Computed values

r2SCAN predicts that Cu2GeO3 in Cc has a C11 of 80.7 GPa, a C12 of 61.1 GPa, a C13 of 72.7 GPa, a C22 of 95.8 GPa, a C23 of 91.2 GPa and a C33 of 174 GPa.
r2SCAN+U shifted to the HSE06 gap predicts that the sodium nickel fluoride NaNiF3 in Cmcm has an E_onset (direct absorption, α = 1/μm) of 6.43 eV, a theoretical optical absorption onset relative to Eg of 0.14 eV, an E_onset (direct absorption, α = 10/μm) of 6.72 eV, a direct absorption coefficient at 589 nm of 0.00 per μm and a maximum theoretical PV efficiency for a 0.5-micrometer-thick absorber (direct absorption only) of 0.0 %.
r2SCAN gives intermetallic Y2Pd3ZnAl4 in P-4m2 an electric field gradient (EFG) Vzz at yttrium nuclei of 4.12 ×10²¹ V/m², a (Vxx − Vyy)/Vzz at the Y site of 0.20, an electric field gradient (EFG) Vzz at zinc nuclei of -1.91 ×10²¹ V/m², a (Vxx − Vyy)/Vzz at the Zn site of 0.00, a Zn quadrupolar coupling constant CQ (absolute value) of 5.62 MHz and a highest Zn NQR frequency of 1.69 MHz.
HSE06 gives CuSc2O in R3m (-1.5% biaxial strain in the (0001) plane) a density of states within about 0.2 eV of the Fermi energy of 0.510 states/eV per atom, a mean magnitude of the group velocity on the Fermi surface of 2.956 10⁵ m/s, a strain-induced change in total energy of 4.764 meV atom⁻¹ and a half-trace of the in-plane stress tensor (compression negative) of -3.518 GPa.
r2SCAN gives HfZr2Ni3PdAs4 in Pm a Drude plasma frequency of 1.03 eV, a Fermi-surface rms average of vF of 2.42 ×10⁵ m/s, a ρ0λ product of 120 ×10⁻¹⁶ Ω m², a smallest principal plasma frequency of 0.80 eV, a maximum Drude plasma frequency of 1.19 eV and a product of resistivity and electron mean free path along the most favourable axis of 86.0 ×10⁻¹⁶ Ω m².
LAK gives SbB3P3As in Cm (on the lattice of AlB3P3As) a density of states within about 0.2 eV of the Fermi energy of 0.142 states/eV per atom.
HSE06 predicts that Zn on W's site in Zn3WN4 in Pmn21 has an E(3−/4−) - E_VBM of 2.82 eV and an E_CBM - E(3−/4−) of 1.02 eV.
r2SCAN+U and HSE06 predicts that MnSO3 in P21/c has an εs of 7.
As measured, Ni (α) has a density of 8.9 g/cm³ (293 K). r2SCAN predicts that Ni in P63/mmc has a calculated density of 9.24 g/cc.
r2SCAN gives the (100) surface of Ta3MnRu4 in P4/mmm (remark: on the TaMnRu2 side of (100), with the saddle 0.71 eV below the gas) a kinetic barrier to dissociative adsorption of H2O gas with the r2SCAN meta-GGA of 0.00 eV.
r2SCAN predicts that the lanthanum iron sulfide La2Fe2S5 in Cmc21 (at 300 K) has a wavenumber below which vibrational modes carry 50% of the heat current of 42 cm^-1 and a wavenumber below which vibrational modes carry 90% of the heat current of 146 cm^-1.
r2SCAN+U+rVV10 gives MnInBr2Cl in P21/m a theoretical band gap Eg of 3.0 eV.
r2SCAN gives a neutral cobalt antisite on the platinum site (next to 2 Co, 2 Ni and 8 Pt) in intermetallic Co2Pt6Ni in Fmmm (27-atom cell, from the pure elements) an E_f of 0.1 eV.
r2SCAN predicts that CuHg2BSe4 in I-4 (remark: without scattering by electrons) has a BTE-calculated LTC along the a axis at 300 K using r2SCAN of 0.73 W/(m K), a lattice thermal conductivity along the b axis at 300 K (BTE, r2SCAN) of 0.73 W/(m K), a lattice thermal conductivity κL in the c direction at 300 K from the phonon BTE with the r2SCAN functional of 0.62 W/(m K), a r2SCAN-BTE orientationally averaged lattice thermal conductivity at 300 K in the isotopically pure limit of 0.71 W/(m K) and a κL along the highest-κ direction at 300 K (r2SCAN, BTE) of 0.73 W/(m K).
r2SCAN gives post-perovskite CaPtO3 an εs of 12.
r2SCAN+rVV10 predicts that intermetallic Ca3LaNi2 in C2/m has a net magnetisation M of the isolated layer of 0.57 μB per formula unit, a single-layer thickness (outermost atoms, center to center) of 4.88 Å, a center-to-center distance between adjacent layers in the bulk of 7.28 Å and a shortest interatomic distance between layers of 3.91 Å.
r2SCAN gives intermetallic V3Mo3Al2 in R32 a L* value of 81, an a* value of 0.00, a CIELAB b* of 0.00 and a CIE 1976 a,b chroma of 0.00.
HSE06 gives the sodium strontium phosphide Na4SrP2 in R-3m a theoretical band gap Eg of 1.5 eV.
OFR2 gives Be4Te3O in P-43m an E_form of -0.6 eV atom⁻¹.
r2SCAN predicts that the zirconium rhodium germanide ZrRhGe in Pnma has a phonon energy ħω below which 50% of the resistivity ρ(77 K) arises of 14 meV.
PET-OMAD-S (machine-learned potential) gives Al substituting for Sn (9-fold site) in Ca3Ni2Sn4 in C2/m (1 in 16) a substitution energy E_sub of 0.5 eV.
Experimentally, Co2FeAl0.5Si0.5 (alloy, Heusler, Fm-3m) has a saturation moment per atom of 1.38 μB (epitaxial film, low temperature, SQUID magnetometry). r2SCAN predicts that Fe2Co4AlSi in R-3m has a saturation magnetisation μ_0M_s of 1.44 T and a spin polarization ratio at the Fermi level of 100 %.
r2SCAN+rVV10 with HSE06 band edges gives P213 RuSi(110) on F-43m CdTe(110) a band offset VBM(RuSi) − VBM(CdTe) of 1.09 eV and a band offset CBM(RuSi) − CBM(CdTe) of 0.50 eV.
r2SCAN gives Ba2InO3Cl in P4/nmm a maximum phonon wavenumber of 629 cm^-1, a highest long-wavelength LO phonon frequency ωLO of 615 cm^-1, a phonon band centre of 215 cm^-1, a TD derived from the average phonon frequency of 412 K, a max. phononic bandgap width of 0 cm^-1 and a zero-point energy correction of 39.9 meV atom⁻¹.